DFT results

Pd$_{2}$CoTi (P4/mmm) was studied in r²SCAN, where its volume of the unit cell (4 atoms) equals 55.36 Å³.
Within r²SCAN, ScLa$_{2}$ (R32) is found to have a volume of the conventional unit cell (hexagonal axes) of 591.2 Å³ and a number of atoms in the cell of 18.